First-principles data

With r2SCAN+rVV10, we obtain for lithium thallium indium chloride (Li2TlInCl6) (R-3) a unit cell volume (hexagonal axes) of 792.0 Å³ and a number of atoms in the cell of 30.